Simulation summary

With r2SCAN, we obtain for Ag2Zn2TeO6 (C2/m) (at 300 K) a κ$_{L}$ ∥ a (within one 100 nm grain) of 3.3 W m⁻¹ K⁻¹, an intragranular κ$_{lat}$ along the b axis (grain size 100 nm) of 3.2 W m⁻¹ K⁻¹ and an intragrain lattice thermal conductivity along c for a grain size of 100 nm of 4.4 W m⁻¹ K⁻¹. Calculations on NiRhAsO6 (P-31c) (at 300 K) with r2SCAN+U yield a κ$_{L}$ ∥ a (within one 100 nm grain) of 10 W m⁻¹ K⁻¹, an intragranular κ$_{lat}$ along the b axis (grain size 100 nm) of 10 W m⁻¹ K⁻¹ and an intragrain lattice thermal conductivity along c for a grain size of 100 nm of 5.4 W m⁻¹ K⁻¹. With r2SCAN, we obtain for Ba$_{3}$P$_{3}$N$_{7}$ (P2/c) (at 300 K) a κ$_{L}$ ∥ a (within one 100 nm grain) of 3.5 W m⁻¹ K⁻¹, an intragranular κ$_{lat}$ along the b axis (grain size 100 nm) of 1.8 W m⁻¹ K⁻¹ and an intragrain lattice thermal conductivity along c for a grain size of 100 nm of 5.2 W m⁻¹ K⁻¹. Calculations on Eu2H3Cl (P-3m1) (at 300 K) with r2SCAN yield a κ$_{L}$ ∥ a (within one 100 nm grain) of 2.9 W m⁻¹ K⁻¹, an intragranular κ$_{lat}$ along the b axis (grain size 100 nm) of 2.9 W m⁻¹ K⁻¹ and an intragrain lattice thermal conductivity along c for a grain size of 100 nm of 1.3 W m⁻¹ K⁻¹. With r2SCAN, we obtain for GdYScSbO$_{7}$ (Imma) (at 300 K) a κ$_{L}$ ∥ a (within one 100 nm grain) of 1.9 W m⁻¹ K⁻¹, an intragranular κ$_{lat}$ along the b axis (grain size 100 nm) of 2.0 W m⁻¹ K⁻¹ and an intragrain lattice thermal conductivity along c for a grain size of 100 nm of 1.7 W m⁻¹ K⁻¹. With r2SCAN+U, we obtain for SrMnSeO$_{6}$ (P312) (at 300 K) a κ$_{L}$ ∥ a (within one 100 nm grain) of 9.8 W m⁻¹ K⁻¹, an intragranular κ$_{lat}$ along the b axis (grain size 100 nm) of 9.8 W m⁻¹ K⁻¹ and an intragrain lattice thermal conductivity along c for a grain size of 100 nm of 4.2 W m⁻¹ K⁻¹. With r2SCAN, we obtain for BaP$_{2}$O$_{6}$ (barium metaphosphate) (P2$_{1}$2$_{1}$2$_{1}$) (at 600 K) a κ$_{L}$ ∥ a (within one 100 nm grain) of 1.8 W m⁻¹ K⁻¹, an intragranular κ$_{lat}$ along the b axis (grain size 100 nm) of 0.72 W m⁻¹ K⁻¹ and an intragrain lattice thermal conductivity along c for a grain size of 100 nm of 0.74 W m⁻¹ K⁻¹. Calculations on ScNbSi$_{2}$O$_{8}$ (I-4m2) (at 300 K) with r2SCAN yield a κ$_{L}$ ∥ a (within one 100 nm grain) of 9.7 W m⁻¹ K⁻¹, an intragranular κ$_{lat}$ along the b axis (grain size 100 nm) of 9.7 W m⁻¹ K⁻¹ and an intragrain lattice thermal conductivity along c for a grain size of 100 nm of 12 W m⁻¹ K⁻¹. Calculations on KNaEuNbO5 (P4/nmm) (at 300 K) with r2SCAN yield a κ$_{L}$ ∥ a (within one 100 nm grain) of 2.6 W m⁻¹ K⁻¹, an intragranular κ$_{lat}$ along the b axis (grain size 100 nm) of 2.6 W m⁻¹ K⁻¹ and an intragrain lattice thermal conductivity along c for a grain size of 100 nm of 1.6 W m⁻¹ K⁻¹. Calculations on Ba$_{3}$LaInS$_{6}$ (R-3c) (at 600 K) with r2SCAN+rVV10 yield a κ$_{L}$ ∥ a (within one 100 nm grain) of 0.76 W m⁻¹ K⁻¹, an intragranular κ$_{lat}$ along the b axis (grain size 100 nm) of 0.76 W m⁻¹ K⁻¹ and an intragrain lattice thermal conductivity along c for a grain size of 100 nm of 1.1 W m⁻¹ K⁻¹. With r2SCAN, we obtain for Cu$_{2}$FeSn$_{3}$S$_{8}$ (R-3m) (at 300 K) a κ$_{L}$ ∥ a (within one 100 nm grain) of 2.4 W m⁻¹ K⁻¹, an intragranular κ$_{lat}$ along the b axis (grain size 100 nm) of 2.4 W m⁻¹ K⁻¹ and an intragrain lattice thermal conductivity along c for a grain size of 100 nm of 1.5 W m⁻¹ K⁻¹. Calculations on MgCrO$_{4}$ (magnesium chromate(VI)) (Cmcm) (at 600 K) with r2SCAN yield a κ$_{L}$ ∥ a (within one 100 nm grain) of 5.3 W m⁻¹ K⁻¹, an intragranular κ$_{lat}$ along the b axis (grain size 100 nm) of 3.3 W m⁻¹ K⁻¹ and an intragrain lattice thermal conductivity along c for a grain size of 100 nm of 3.0 W m⁻¹ K⁻¹. With r2SCAN, we obtain for langasite-type barium niobium gallium silicate (at 300 K) a κ$_{L}$ ∥ a (within one 100 nm grain) of 1.7 W m⁻¹ K⁻¹, an intragranular κ$_{lat}$ along the b axis (grain size 100 nm) of 1.7 W m⁻¹ K⁻¹ and an intragrain lattice thermal conductivity along c for a grain size of 100 nm of 2.6 W m⁻¹ K⁻¹. Calculations on PrB$_{2}$O$_{4}$Cl (P-1) (at 600 K) with r2SCAN yield a κ$_{L}$ ∥ a (within one 100 nm grain) of 5.0 W m⁻¹ K⁻¹, an intragranular κ$_{lat}$ along the b axis (grain size 100 nm) of 1.6 W m⁻¹ K⁻¹ and an intragrain lattice thermal conductivity along c for a grain size of 100 nm of 0.95 W m⁻¹ K⁻¹. With r2SCAN+rVV10, we obtain for K$_{2}$S$_{2}$ (dipotassium disulfide) (P-62m) (at 300 K) a κ$_{L}$ ∥ a (within one 100 nm grain) of 1.6 W m⁻¹ K⁻¹, an intragranular κ$_{lat}$ along the b axis (grain size 100 nm) of 1.6 W m⁻¹ K⁻¹ and an intragrain lattice thermal conductivity along c for a grain size of 100 nm of 1.3 W m⁻¹ K⁻¹. With r2SCAN, we obtain for LaLuO$_{3}$ (lanthanum lutetium oxide) (R-3) (at 300 K) a κ$_{L}$ ∥ a (within one 100 nm grain) of 4.1 W m⁻¹ K⁻¹, an intragranular κ$_{lat}$ along the b axis (grain size 100 nm) of 4.1 W m⁻¹ K⁻¹ and an intragrain lattice thermal conductivity along c for a grain size of 100 nm of 3.4 W m⁻¹ K⁻¹. With r2SCAN+U, we obtain for GaZrMoO6 (P42nm) (at 300 K) a κ$_{L}$ ∥ a (within one 100 nm grain) of 4.2 W m⁻¹ K⁻¹, an intragranular κ$_{lat}$ along the b axis (grain size 100 nm) of 4.2 W m⁻¹ K⁻¹ and an intragrain lattice thermal conductivity along c for a grain size of 100 nm of 3.7 W m⁻¹ K⁻¹. With r2SCAN+U, we obtain for Ba$_{3}$Fe$_{2}$TeO$_{9}$ (P6$_{3}$mc) (at 600 K) a κ$_{L}$ ∥ a (within one 100 nm grain) of 1.5 W m⁻¹ K⁻¹, an intragranular κ$_{lat}$ along the b axis (grain size 100 nm) of 1.5 W m⁻¹ K⁻¹ and an intragrain lattice thermal conductivity along c for a grain size of 100 nm of 1.4 W m⁻¹ K⁻¹. With r2SCAN, we obtain for AgZn3(CO3)4 (C2) (at 300 K) a κ$_{L}$ ∥ a (within one 100 nm grain) of 1.9 W m⁻¹ K⁻¹, an intragranular κ$_{lat}$ along the b axis (grain size 100 nm) of 1.7 W m⁻¹ K⁻¹ and an intragrain lattice thermal conductivity along c for a grain size of 100 nm of 2.1 W m⁻¹ K⁻¹. With r2SCAN, we obtain for CaP$_{2}$N$_{4}$ (Cc) (at 600 K) a κ$_{L}$ ∥ a (within one 100 nm grain) of 3.0 W m⁻¹ K⁻¹, an intragranular κ$_{lat}$ along the b axis (grain size 100 nm) of 2.8 W m⁻¹ K⁻¹ and an intragrain lattice thermal conductivity along c for a grain size of 100 nm of 3.9 W m⁻¹ K⁻¹. Calculations on BaLa$_{2}$Se$_{4}$ (Cmcm) (at 300 K) with r2SCAN+rVV10 yield a κ$_{L}$ ∥ a (within one 100 nm grain) of 1.4 W m⁻¹ K⁻¹, an intragranular κ$_{lat}$ along the b axis (grain size 100 nm) of 1.0 W m⁻¹ K⁻¹ and an intragrain lattice thermal conductivity along c for a grain size of 100 nm of 0.85 W m⁻¹ K⁻¹. With r2SCAN, we obtain for Sr$_{3}$Ga$_{2}$P$_{4}$ (C2/c) (at 300 K) a κ$_{L}$ ∥ a (within one 100 nm grain) of 1.5 W m⁻¹ K⁻¹, an intragranular κ$_{lat}$ along the b axis (grain size 100 nm) of 1.6 W m⁻¹ K⁻¹ and an intragrain lattice thermal conductivity along c for a grain size of 100 nm of 1.5 W m⁻¹ K⁻¹. With r2SCAN+rVV10, we obtain for Ca$_{2}$AsI (R-3m) (at 300 K) a κ$_{L}$ ∥ a (within one 100 nm grain) of 2.4 W m⁻¹ K⁻¹, an intragranular κ$_{lat}$ along the b axis (grain size 100 nm) of 2.4 W m⁻¹ K⁻¹ and an intragrain lattice thermal conductivity along c for a grain size of 100 nm of 1.2 W m⁻¹ K⁻¹. Calculations on MnGa$_{2}$Te$_{3}$S (P1) (at 600 K) with r2SCAN+rVV10 yield a κ$_{L}$ ∥ a (within one 100 nm grain) of 1.4 W m⁻¹ K⁻¹, an intragranular κ$_{lat}$ along the b axis (grain size 100 nm) of 1.4 W m⁻¹ K⁻¹ and an intragrain lattice thermal conductivity along c for a grain size of 100 nm of 1.7 W m⁻¹ K⁻¹. Calculations on Cu4PtO5 (P2/m) (at 600 K) with r2SCAN yield a κ$_{L}$ ∥ a (within one 100 nm grain) of 9.7 W m⁻¹ K⁻¹, an intragranular κ$_{lat}$ along the b axis (grain size 100 nm) of 8.6 W m⁻¹ K⁻¹ and an intragrain lattice thermal conductivity along c for a grain size of 100 nm of 9.5 W m⁻¹ K⁻¹. Calculations on CaSe2 (I4/mcm) (at 600 K) with r2SCAN yield a κ$_{L}$ ∥ a (within one 100 nm grain) of 1.5 W m⁻¹ K⁻¹, an intragranular κ$_{lat}$ along the b axis (grain size 100 nm) of 1.5 W m⁻¹ K⁻¹ and an intragrain lattice thermal conductivity along c for a grain size of 100 nm of 1.1 W m⁻¹ K⁻¹. With r2SCAN, we obtain for Rb$_{4}$ThO$_{4}$ (C2/m) (at 300 K) a κ$_{L}$ ∥ a (within one 100 nm grain) of 1.1 W m⁻¹ K⁻¹, an intragranular κ$_{lat}$ along the b axis (grain size 100 nm) of 3.4 W m⁻¹ K⁻¹ and an intragrain lattice thermal conductivity along c for a grain size of 100 nm of 1.1 W m⁻¹ K⁻¹. Calculations on Zn$_{2}$SnTe$_{4}$ (P-42m) (at 600 K) with r2SCAN+rVV10 yield a κ$_{L}$ ∥ a (within one 100 nm grain) of 1.5 W m⁻¹ K⁻¹, an intragranular κ$_{lat}$ along the b axis (grain size 100 nm) of 1.5 W m⁻¹ K⁻¹ and an intragrain lattice thermal conductivity along c for a grain size of 100 nm of 1.8 W m⁻¹ K⁻¹. Calculations on Cu$_{3}$NbTe$_{2}$Se$_{2}$ (Cmm2) (at 300 K) with r2SCAN+rVV10 yield a κ$_{L}$ ∥ a (within one 100 nm grain) of 3.0 W m⁻¹ K⁻¹, an intragranular κ$_{lat}$ along the b axis (grain size 100 nm) of 2.9 W m⁻¹ K⁻¹ and an intragrain lattice thermal conductivity along c for a grain size of 100 nm of 2.7 W m⁻¹ K⁻¹. Calculations on Sr$_{3}$LaMnCrO$_{8}$ (Amm2) (at 300 K) with r2SCAN+U yield a κ$_{L}$ ∥ a (within one 100 nm grain) of 4.2 W m⁻¹ K⁻¹, an intragranular κ$_{lat}$ along the b axis (grain size 100 nm) of 4.2 W m⁻¹ K⁻¹ and an intragrain lattice thermal conductivity along c for a grain size of 100 nm of 3.2 W m⁻¹ K⁻¹. Calculations on MgSe (magnesium selenide) (R3m) (at 300 K) with r2SCAN+rVV10 yield a κ$_{L}$ ∥ a (within one 100 nm grain) of 10 W m⁻¹ K⁻¹, an intragranular κ$_{lat}$ along the b axis (grain size 100 nm) of 10 W m⁻¹ K⁻¹ and an intragrain lattice thermal conductivity along c for a grain size of 100 nm of 9.3 W m⁻¹ K⁻¹. With r2SCAN, we obtain for Li$_{8}$PbO$_{6}$ (octalithium plumbate) (R-3) (at 300 K) a κ$_{L}$ ∥ a (within one 100 nm grain) of 2.9 W m⁻¹ K⁻¹, an intragranular κ$_{lat}$ along the b axis (grain size 100 nm) of 2.9 W m⁻¹ K⁻¹ and an intragrain lattice thermal conductivity along c for a grain size of 100 nm of 3.1 W m⁻¹ K⁻¹.